* C14H11ClN2OS (P-1): r2SCAN+rVV10 bulk over shear modulus 2.26, longitudinal sound speed 3.53 km/s, transverse sound speed 1.86 km/s, mean sound speed 2.08 km/s, Debye temperature 284 K, minimum lattice thermal conductivity 0.84 W/(m K)
* BaAg2As2 (P4/mmm): r2SCAN meta-GGA (remark: metallic, and in good metals electrons carry most of the heat) bulk over shear modulus 2.89, longitudinal sound speed 3.53 km/s, transverse sound speed 1.72 km/s, mean sound speed 1.93 km/s, Debye temperature 200 K, minimum lattice thermal conductivity 0.47 W/(m K)
* CaSr3Si8 (R32): r2SCAN meta-GGA (remark: metallic, and in good metals electrons carry most of the heat) bulk over shear modulus 1.99, longitudinal sound speed 5.82 km/s, transverse sound speed 3.19 km/s, mean sound speed 3.56 km/s, Debye temperature 374 K, minimum lattice thermal conductivity 0.84 W/(m K)
* ScBa2As2 (Ibam): r2SCAN+rVV10 (remark: metallic, and in good metals electrons carry most of the heat) bulk over shear modulus 2.47, longitudinal sound speed 3.66 km/s, transverse sound speed 1.88 km/s, mean sound speed 2.10 km/s, Debye temperature 197 K, minimum lattice thermal conductivity 0.41 W/(m K)